Computed values

crystal  space group  functional  result
KMg3Sn2Sb3O15  P-3  r2SCAN+rVV10  net moment 0.00 μB/formula unit
VNi2  Cmcm  AM05  net magnetic moment 0.45 μB/formula unit
Sn2SeS  Pmn21  vdW-DF3-opt2  net moment per formula unit 0.00 μB
ZrTi2Ga5  P4/mbm  r2SCAN+rVV10  total spin moment 0.00 μB per formula unit